First-principles data

Cu2HgSiSe2Te2 (Ama2) / DFT-PBEsol / energy relative to the Fmm2 order: 33.87 meV/atom